| crystal | symmetry | case | theory | result |
|---|---|---|---|---|
| BiZnSr2P | P21/m | substitutional O impurity at the Bi site (OBi) | r2SCAN+rVV10 with HSE06 band edges | ZPL position for hole capture by a center of charge -2 0.54 eV; Franck–Condon shift for hole capture at charge -2 0.31 eV; ⟨ħω⟩ (h⁺ capture, initial q = -2) 24 meV; lower bound on the HR factor for hole capture at charge -2 12.8; classical hole capture barrier (q = -2) 0.04 eV |
| C4O6 | P21/c | pressurized to 4 GPa | r2SCAN+D3(BJ) | length of lattice vector a 4.474 angstrom; length of lattice vector b 5.458 angstrom; lattice parameter c 8.598 angstrom; ρ_calc 2.513 g/cc; mean nearest-neighbor separation 1.276 angstrom; minimum first-shell distance around O 1.188 angstrom |
| Ni2Sr2As2N | C2/m | - | r2SCAN+rVV10 | D(E) averaged from about 0.2 eV below to about 0.2 eV above EF 0.573 states/eV per atom |
| MoCr2Ba3O9 | P63/mmc | - | r2SCAN+U | formation energy per atom -2.74 eV/atom |
| Ni2SbTe | P-3m1 | - | r2SCAN+rVV10 | DOS at the Fermi level (SOC included) 0.59 per eV per atom |
| LiScSTe | R-3m | - | DFT (LDA) | formation energy per atom -1.45 eV/atom |
| Cr4AlCoS8 | F-43m | - | DFT-r2SCAN | specific isochoric heat capacity cv at T = 298 K 0.551 J g⁻¹ K⁻¹ |
| AlZn4Cu4 | I4/mmm | - | DFT-r2SCAN | L* value 87; redness (a*) 1; CIE 1976 b* coordinate 0.00; chroma in the CIE L*a*b* colour space 1 |
| RhMnTe | F-43m | - | DFT-PBEsol | formation energy per atom -0.16 eV/atom |
| MoFe2P12 | Pbcn | interstitial H, in the growth that favours it most | r2SCAN with HSE06 band edges | energy of defect formation with the Fermi level at the gap centre 1.30 eV |
| GaNi2La6 | Immm | - | DFT-r2SCAN | La 5d projected DOS at the Fermi level (states/eV per La atom) 0.75; La 4f projected DOS at the Fermi level (states/eV per La atom) 0.093; Ni 3d projected DOS at the Fermi level (states/eV per Ni atom) 0.24; Ga 4s projected DOS at the Fermi level (states/eV per Ga atom) 0.039; Ga 4p projected DOS at the Fermi level (states/eV per Ga atom) 0.30 |
| Zn5Ag5Ca2 | Pmmm | - | DFT-r2SCAN | bare intraband plasma frequency ħω_p 6.58 eV; smallest eigenvalue of the unscreened plasma frequency tensor 5.71 eV; lowest plasmon energy 9.11 eV; localized surface plasmon resonance quality factor −ε1/ε2 at 633 nm 1.7; percentage of solar radiation absorbed by an opaque slab 20 %; visible light transmission (VLT) through a 10 nm film 41 % |
| TiZr2NaF11 | C2/m | - | DFT-HSE06 | highest Ti on-site moment magnitude within atom-centered spheres 1.40 μB |
| I4/mcm Zr2Si(211) on P63cm YInO3(11-20) | - | - | r2SCAN+rVV10 | shortest nearest-neighbor distance across the interface 2.05 angstrom; interface dipole (ID) 0.62 eV |
| C26H31NO4 | P1 | - | r2SCAN+rVV10 | hull distance 189 meV/atom; E_coh 4.81 eV/atom; ρ_calc 1.35 g/cc |
| Mg2YAg | - | (110) film, about 7 Å thick, with Hg for the outermost Mg | optPBE-vdW | D(E) averaged from about 0.2 eV below to about 0.2 eV above EF 0.793 states/eV per atom |